With r²SCAN+U, we obtain for LiTlUBr6 in P-31c a magnetic moment per atom of 0.22 μB per atom.
With r2SCAN, we obtain for NiS8V4 in C2/m a magnetic moment per atom of 0.00 μB per atom.
With r2SCAN, we obtain for Al4As2CuNa in R-3m a magnetic moment per atom of 0.00 μB per atom.
With r²SCAN+U, we obtain for Sr3VSi2O8 in P-3m1 a magnetic moment per atom of 0.00 μB per atom.